Simulation summary

* t-hafnia, Bi_Hf defect, 1/16 substitution: AK13 total magnetic moment per cell 1 μ_B, maximum spin magnetic moment on a single atom 0.218 μ_B
* 2H-tungsten disulphide in P6_3/mmc, Zn_W defect, 1/8 substitution: TASK (remark: doubtful: the moment doesn't fit the electron count, so bands are partly filled on this k-mesh) total magnetic moment per cell 0.563 μ_B, maximum spin magnetic moment on a single atom 0.161 μ_B
* BaCaMnTe3 in Cmcm, Sb_Te defect (6-fold site), 1/18 substitution: WC (remark: not the ground state) total magnetic moment per cell 29 μ_B, maximum spin magnetic moment on a single atom 4.325 μ_B
* zinc metagermanate ilmenite, Fe_Zn defect, 1/8 substitution: LDA total magnetic moment per cell 4.074 μ_B, maximum spin magnetic moment on a single atom 3.556 μ_B
* Sr4HfO6 in R-3c, V_Sr (q = 0) defect (6-fold site), supercell of 44 atoms: r2SCAN+D3(BJ) total magnetic moment per cell 2 μ_B, maximum spin magnetic moment on a single atom 0.250 μ_B
* spinel magnesium orthogermanate, B_Ge defect, 1/8 substitution: PBEsol total magnetic moment per cell 0.999 μ_B, maximum spin magnetic moment on a single atom 0.171 μ_B
* InGa3Te2Se2 in R3m, V_In (q = 0) defect, supercell of 32 atoms: r2SCAN+D3(BJ) (remark: doubtful: the moment doesn't fit the electron count, so bands are partly filled on this k-mesh) total magnetic moment per cell 0.677 μ_B, maximum spin magnetic moment on a single atom 0.148 μ_B
* SiSSe in P-1, As_S defect, 1/12 substitution: rVV10 total magnetic moment per cell 1 μ_B, maximum spin magnetic moment on a single atom 0.356 μ_B
* Ba2SrHf2O7 in I4/mmm, V_Hf (q = 0) defect, supercell of 24 atoms: PBEsol total magnetic moment per cell 4 μ_B, maximum spin magnetic moment on a single atom 0.709 μ_B
* La3NTe3 in C2/m, P_Te defect (next to 5 La and 1 Te), 8.33% P substitution: BEEF-vdW total magnetic moment per cell 0.999 μ_B, maximum spin magnetic moment on a single atom 0.197 μ_B
* Cd4HgSe2Te3 in Cm, As_Te defect (site 2 of 3), 1/9 substitution: r2SCAN (remark: doubtful: the moment doesn't fit the electron count, so bands are partly filled on this k-mesh) total magnetic moment per cell 0.555 μ_B, maximum spin magnetic moment on a single atom 0.090 μ_B
* CaNi2O5 in Cmcm, Cu_Ni defect, 25% Cu substitution: r2SCAN+rVV10 (remark: not the ground state; doubtful) total magnetic moment per cell 5.903 μ_B